Crystal & Symmetry & Theory & Result \\
\hline
monoclinic Ti$_6$C$_3$O$_2$ & #12 & r²SCAN & conventional cell volume 237.2 Å³; number of atoms in the cell 22 \\
monoclinic IrCuSi$_2$ & #11 & r²SCAN & conventional cell volume 228.2 Å³; number of formula units Z 4 \\